DFT results

rubidium tetrabromoaurate [P21/c], Br self-interstitial, in equilibrium with the host's decomposition products by r²SCAN+rVV10 with HSE06 band edges => formation energy with the Fermi level at midgap 1.49 eV
chalcopyrite ZnGeP2 [I-42d], interstitial Ge, in the growth that favours it most by r²SCAN with HSE06 band edges => charge-state +2 formation energy (E_F at the VB maximum) 2.58 eV, charge-state +1 formation energy (E_F at the VB maximum) 3.66 eV, charge-state 0 formation energy (E_F at the VB maximum) 4.23 eV, charge-state -1 formation energy (E_F at the VB maximum) 5.83 eV, charge-state -2 formation energy (E_F at the VB maximum) 7.45 eV